formula & symmetry & lab value & functional & remark & result \\
\hline
trigonal Na2HfBr6 & P-31m & - & r2SCAN+rVV10 & - & energy above hull 0.0 meV/atom; cohesive energy 3.67 eV/atom; density 4.29 g/cm³; formation energy with spin-orbit coupling -1.683 eV/atom \\
monoclinic Tl3CuCd2F9 & C2/m & - & r2SCAN & - & energy above hull 11 meV/atom; cohesive energy 3.48 eV/atom; density 7.42 g/cm³; formation energy with spin-orbit coupling -2.092 eV/atom \\
monoclinic Na5YbNbP4 & Cc & - & r2SCAN & - & energy above hull 8 meV/atom; cohesive energy 3.27 eV/atom; density 3.21 g/cm³; formation energy with spin-orbit coupling -0.783 eV/atom \\
D03 V3Al & - & - & r2SCAN & - & energy above hull 0.0 meV/atom; cohesive energy 4.68 eV/atom; density 5.25 g/cm³ \\
tetragonal SrAl2Te4 & P4/nbm & - & r2SCAN+rVV10 & - & energy above hull 0.0 meV/atom; cohesive energy 3.78 eV/atom; density 4.69 g/cm³; formation energy with spin-orbit coupling -0.990 eV/atom \\
monoclinic CsSrNbSe4 & P2_1/m & - & r2SCAN+rVV10 & - & energy above hull 20 meV/atom; cohesive energy 4.40 eV/atom; density 4.39 g/cm³ \\
Ba3Al3As5 & R-3c & density = 4.499 g/cm³ (rhombohedral, 200 K, from X-ray cell) & r2SCAN+rVV10 & - & energy above hull 0.0 meV/atom; cohesive energy 4.11 eV/atom; density 4.50 g/cm³ \\
tetragonal AgAuAl2Te4 & I-4 & - & r2SCAN+rVV10 & - & energy above hull 26 meV/atom; cohesive energy 3.41 eV/atom; density 6.04 g/cm³; formation energy with spin-orbit coupling -0.335 eV/atom \\
monoclinic Ba8Ni2Rh & C2/m & - & r2SCAN+rVV10 & - & energy above hull 96 meV/atom; cohesive energy 3.03 eV/atom; density 4.29 g/cm³ \\
monoclinic C12H10N4O2 & P2_1/c & - & r2SCAN+rVV10 & - & energy above hull 209 meV/atom; cohesive energy 5.18 eV/atom; density 1.62 g/cm³ \\
monoclinic AlPSe & C2/m & - & r2SCAN+rVV10 & - & energy above hull 131 meV/atom; cohesive energy 3.92 eV/atom; density 3.19 g/cm³ \\
Mg2FeAsO6 & R3 & - & r2SCAN+U & - & energy above hull 80 meV/atom; density 4.67 g/cm³ \\
monoclinic Rb2ZnPd2O6 & C2/m & - & r2SCAN & - & energy above hull 0.0 meV/atom; cohesive energy 3.66 eV/atom; density 5.69 g/cm³ \\
tetragonal Tb4Si2O7S3 & I4_1/amd & density = 6.336 g/cm³ (calculated from X-ray cell) & r2SCAN & 4f levels left out & energy above hull 0.0 meV/atom; density 6.39 g/cm³ \\
monoclinic CaGaNbO5 & C2/c & - & r2SCAN & - & energy above hull 29 meV/atom; cohesive energy 6.02 eV/atom; density 4.53 g/cm³ \\
MgGeN2 & I-42d & MgGeN2 (Pna21): density = 4.41 g/cm³ (X-ray density, X-ray powder diffraction) & r2SCAN & - & energy above hull 27 meV/atom; cohesive energy 4.50 eV/atom; density 4.43 g/cm³ \\
TlMoOI4 & C2 & - & r2SCAN+U+rVV10 & - & energy above hull 105 meV/atom; density 6.08 g/cm³; formation energy with spin-orbit coupling -0.667 eV/atom \\
triclinic C8H16Cl2N2OPtS & P-1 & - & r2SCAN+rVV10 & - & energy above hull 242 meV/atom; cohesive energy 4.21 eV/atom; density 2.44 g/cm³; formation energy with spin-orbit coupling -0.229 eV/atom \\
MgZnS2 & Pmn21 & - & r2SCAN & - & energy above hull 26 meV/atom; cohesive energy 3.58 eV/atom; density 3.03 g/cm³ \\
rhombohedral Li2CrO4 & R-3 & density = 2.426 g/cm³ (phenacite structure) & r2SCAN & - & energy above hull 0.0 meV/atom; cohesive energy 4.71 eV/atom; density 2.47 g/cm³ \\
monoclinic CuTh2(PO4)3 & C2/c & - & r2SCAN & - & energy above hull 0.0 meV/atom; cohesive energy 6.25 eV/atom; density 5.40 g/cm³; formation energy with spin-orbit coupling -2.919 eV/atom \\
orthorhombic Li3AlSb2 & Ibam & - & r2SCAN & - & energy above hull 36 meV/atom; cohesive energy 2.80 eV/atom; density 3.67 g/cm³; formation energy with spin-orbit coupling -0.565 eV/atom \\
trigonal Fr2Ga2Sb2O7 & P-3m1 & - & r2SCAN & - & energy above hull 0.0 meV/atom; density 5.64 g/cm³; formation energy with spin-orbit coupling -1.807 eV/atom \\
hexagonal Tl3POS3 & P6_3 & - & r2SCAN+rVV10 & - & energy above hull 38 meV/atom; cohesive energy 3.61 eV/atom; density 5.95 g/cm³; formation energy with spin-orbit coupling -0.717 eV/atom \\